DFT results

- NaInO2 (sodium indate) [R-3m, rhombohedral]: DFT (r2SCAN) per-axis rms displacement of Na atoms from equilibrium at 0 K 0.062 Å, per-axis rms displacement of In atoms from equilibrium at 0 K 0.032 Å, per-axis rms displacement of O atoms from equilibrium at 0 K 0.054 Å
- CuSrH4 [I4/mcm, tetragonal]: DFT (PBEsol) mean atomic volume 11.6 Å³ per atom
- CoLaN [P42/mmc, tetragonal]: DFT (r2SCAN) Curie–Weiss θ 715 K
- Nb2Se3(10-1) contact to BaTiF6(10-10): r²SCAN+rVV10 with HSE06 band edges (remark: this method failed a lab check: a barrier's change between two metals on one substrate) barrier height Φ_Bn 0.64 eV, barrier height Φ_Bp 6.00 eV